{"compound": "orthorhombic F4K2OTe", "space_group": "Cmcm", "method": "HSE06", "calculated least direct gap [eV]": 6.55}
{"compound": "tetragonal Cu2S", "system": "300 K", "method": "r²SCAN", "cubic forces at classical thermal displacements percent of harmonic": 30, "four phonon percent of heat carrying phonons scattering": 17, "tunnelling percent of conductivity": 21}
{"compound": "P-3m1 CaMg2N2(0001) on P-3m1 CaZn2P2(0001)", "method": "r2SCAN+rVV10 with HSE06 band edges", "valence offset (film less substrate) [eV]": -0.0459, "conduction offset (film less substrate) [eV]": 1.76}
{"compound": "MnP-type PdSi", "system": "under 3 GPa pressure", "method": "OFR2", "density of states within about 0.2 eV of the Fermi level [states/eV per atom]": 0.235}
{"compound": "monoclinic Al2NaO12P3Rb2", "space_group": "P2_1/c", "method": "r2SCAN shifted to the HSE06 gap", "onset of direct absorption at 1 per μm [eV]": 7.92, "calculated onset above band gap [eV]": 1.27, "onset of direct absorption at 10 per μm [eV]": 8.96, "direct absorption at 589 nm [per μm]": 0.00, "efficiency of an ideal solar cell 0.5 μm thick by direct absorption [%]": 0.0}
{"compound": "Sr3Te2S", "space_group": "I4/mmm", "system": "Li on Sr's site, site 2a at 0 0 0", "method": "DD-RSH-CAM", "remark": "further charges may be stable", "transition level above valence band (+1/-1) [eV]": 0.28, "transition level below conduction band (+1/-1) [eV]": 2.75}
{"compound": "Cm3SbO7", "space_group": "Cmcm", "system": "121Sb Mössbauer spectrum", "method": "r²SCAN", "isomer shift against InSb (Sb) [mm/s]": 7.69, "quadrupole coupling (Sb) [mm/s]": -5.93, "field gradient Vzz (Sb) [×10²¹ V/m²]": 13.5, "field gradient's asymmetry (Sb)": 0.30}
{"compound": "TaTiCo6", "space_group": "P4/mmm", "method": "MACE-MPA-0 (machine-learned potential)", "lowest optical phonon at the zone centre (negative if imaginary) [cm⁻¹]": 124.4}
{"compound": "tetragonal Cr3Pt5", "space_group": "P4/mmm", "system": "constrained to the V3Pt5 lattice", "method": "r²SCAN", "bulk modulus [GPa]": 227}
{"compound": "orthorhombic Ca2GaS5Sc", "space_group": "Cmc2_1", "system": "electron carriers", "method": "r2SCAN with spin–orbit coupling", "highest power factor over relaxation time (300 K) [×10¹⁰ W/(m K² s)]": 4.8, "highest power factor over relaxation time (600 K) [×10¹⁰ W/(m K² s)]": 12, "highest power factor over relaxation time (900 K) [×10¹⁰ W/(m K² s)]": 17}
{"compound": "hexagonal MgS", "space_group": "P6_3mc", "method": "r²SCAN", "mean Bader charge (Mg) [e]": 1.68, "mean Bader charge (S) [e]": -1.68}
{"compound": "orthorhombic AlNi2Pt3", "space_group": "Cmmm", "method": "SevenNet-0 (machine-learned potential)", "formation energy [eV/atom]": -0.44}
{"compound": "monoclinic AcNa2Se4Y", "space_group": "P2/m", "method": "r2SCAN+rVV10", "electron mass (at 6° from c) [m_e]": 0.45, "electron mass (along b) [m_e]": 0.54, "electron mass (at 6° from the normal to the bc plane) [m_e]": 0.82}
{"compound": "rhombohedral PdCoO2(01-15) on tetragonal SnF4(001)", "method": "r2SCAN+rVV10 with HSE06 band edges", "remark": "this method failed a lab check: a barrier's change between two metals on one substrate", "electron barrier [eV]": 0.20, "hole barrier [eV]": 5.34}
{"compound": "orthorhombic Ir5Ni", "space_group": "Amm2", "method": "r²SCAN", "shear modulus [GPa]": 137, "Young's modulus [GPa]": 363, "Poisson ratio": 0.32, "density [g/cm³]": 20.5, "hydrostatic bulk modulus [GPa]": 342, "universal anisotropy index": 0.64}
{"compound": "monoclinic AsGa3S3Sb2Zn3", "space_group": "Cm", "method": "SCAN+rVV10", "hole mass (harmonic mean over directions) [m_e]": 0.141}
{"compound": "orthorhombic MnN3Np2", "space_group": "Immm", "method": "r²SCAN", "interband ε2 (0.5 eV)": 25, "interband ε2 (0.75 eV)": 17, "interband ε2 (1 eV)": 16, "interband ε2 (1.25 eV)": 16, "interband ε2 (1.5 eV)": 15, "interband ε2 (2 eV)": 9.7}
{"compound": "orthorhombic Fe2Sc8Zn", "space_group": "Imm2", "method": "r²SCAN", "states at the Fermi level [per eV per atom]": 0.65}
{"compound": "BaLuO6I", "space_group": "P312", "method": "SevenNet-0 (machine-learned potential)", "remark": "without LO-TO splitting", "highest zone-center phonon [cm-1]": 627}
{"compound": "tetragonal Fe2GeSi", "space_group": "P4/mmm", "method": "LDA", "lowest optical phonon at the zone centre (negative if imaginary) [cm⁻¹]": 195.0}
{"compound": "tetragonal Al3BaGa4", "space_group": "P4/mmm", "method": "AM05", "density of states within about 0.2 eV of the Fermi level [states/eV per atom]": 0.286}
{"compound": "orthorhombic CoPtSi4Y2", "space_group": "Amm2", "method": "r²SCAN", "remark": "metallic, and in good metals electrons carry most of the heat", "bulk over shear modulus": 2.40, "longitudinal sound speed [km/s]": 5.62, "transverse sound speed [km/s]": 2.91, "mean sound speed [km/s]": 3.26, "Debye temperature [K]": 377, "minimum lattice thermal conductivity [W/(m K)]": 0.96}
{"compound": "trigonal S10V4Zr", "space_group": "P-3m1", "system": "constrained to the Hf4ZrS10 lattice", "method": "rev-vdW-DF2", "density of states within about 0.4 eV of the Fermi level [states/eV per atom]": 0.780, "spin polarisation near the Fermi level [%]": 85.12, "largest spin moment on one atom [μB]": 1.225}
{"compound": "monoclinic F7NbSn", "space_group": "P2_1/m", "method": "GW (G₀W₀@r2SCAN)", "calculated band gap [eV]": 6.05}
{"compound": "CuSbO3F", "space_group": "P-1", "system": "at 300 K", "method": "r²SCAN", "lattice thermal conductivity [W/(m K)]": 7.6, "isotopically pure lattice thermal conductivity [W/(m K)]": 7.7, "lattice thermal conductivity in 100 nm grains [W/(m K)]": 4.9, "lattice thermal diffusivity [mm²/s]": 2.9, "isochoric heat capacity [MJ/(m³ K)]": 2.64, "heat capacity weighted anharmonic linewidth percent of frequency": 1.9}
{"compound": "monoclinic AmBiO3", "space_group": "C2/m", "method": "r²SCAN", "hole mass (along b) [m_e]": 1.4}
{"compound": "Fe3Ga", "system": "(10-10)-cut slab, approximately 13 Å thick, with Co on the outermost Fe sites", "method": "PBEsol", "density of states within about 0.2 eV of the Fermi level [states/eV per atom]": 0.776, "spin polarisation near the Fermi level [%]": -16.43, "largest spin moment on one atom [μB]": 2.309}
{"compound": "monoclinic NiS5Zn3", "space_group": "Cm", "method": "r2SCAN+rVV10", "largest atomic moment [μB]": 1.26, "magnetisation [T]": 0.00, "size of the spin polarisation at Fermi level [%]": 0.00, "lead of parallel spins over the best other order [meV per magnetic atom]": -126}
{"compound": "Fe7Ti3O15", "space_group": "Cc", "method": "r2SCAN+U with independent particles and r2SCAN+U's gap, at long wavelengths", "long-wave birefringence by independent particles": 0.161, "long-wave refractive index by independent particles": 2.54}
{"compound": "tetragonal F6FeTl2V", "space_group": "I4/mmm", "method": "r2SCAN+U", "nearest neighbours (Fe–F) [Å]": 2.01, "nearest neighbours (V–F) [Å]": 2.10, "nearest neighbours (Tl–F) [Å]": 2.95}
{"compound": "monoclinic CdCu2S3SiTe", "space_group": "Cm", "system": "300 K", "method": "r²SCAN", "lattice thermal conductivity [W/(m K)]": 3.4, "isotopically pure lattice thermal conductivity [W/(m K)]": 3.5, "lattice thermal conductivity in 100 nm grains [W/(m K)]": 1.5, "lattice thermal diffusivity [mm²/s]": 1.9, "isochoric heat capacity [MJ/(m³ K)]": 1.78, "heat capacity weighted anharmonic linewidth percent of frequency": 3.8}
{"compound": "orthorhombic Ba4FeO8Ta", "space_group": "Cmmm", "method": "r2SCAN+U", "bulk over shear modulus": 2.10, "longitudinal sound speed [km/s]": 5.15, "transverse sound speed [km/s]": 2.78, "mean sound speed [km/s]": 3.10, "Debye temperature [K]": 368, "minimum lattice thermal conductivity [W/(m K)]": 0.94}